Simulation summary

r2SCAN gives NiMnCaP₂ in I4̄m2, no. 119 a slope of ln(magnetic moment) vs. ln(volume) of 0.60 and a hydrostatic bulk modulus of 80.6 GPa.
r2SCAN+U gives ScCo₃Sr₆O₁₂ in P1, no. 1 a VB1–VB2 splitting in the spin channel of the VBM of 0.01 eV.